crystal	space group	system	functional	result
SiC2N4	Pn-3m	+1.2% equibiaxial strain in (111)	evGW@r2SCAN	median energy of the optical transitions 10.49 eV
Si2N2O	Cmc21	-	HSE06	median energy of the optical transitions 12.85 eV
CuAu-ordered CuInS2	P-4m2	-1% uniaxial strain along [110]	r2SCAN	median energy of the optical transitions 4.566 eV; energy relative to the unstrained cell 0.315 meV/atom; uniaxial stress, positive in tension -0.442 GPa
cubic perovskite KNbO3	-	under uniaxial strain of +1% in the [001] direction, other dimensions fixed	HSE06+BSE	median energy of the optical transitions 5.187 eV
Te2SeSO8	Cm	-	TASK	median energy of the optical transitions 7.897 eV
stannite Cu2ZnGeS4	I-42m	+1% uniaxial strain along [001]	r2SCAN	median energy of the optical transitions 5.103 eV; energy relative to the unstrained cell 0.227 meV/atom; uniaxial stress, positive in tension 0.637 GPa
FrAg3S2	P-3m1	-	HLE17	median energy of the optical transitions 5.793 eV